DFT results

* Au2S (space group Pn-3m): DFT-r2SCAN net moment per formula unit 0.00 μB